First-principles data

Within DFT (PBEsol), WNi3AlGa (space group P4mm) is found to have a unit cell volume (6 atoms) of 72.85 Å³ and a volume per atom of 12.14 Å³.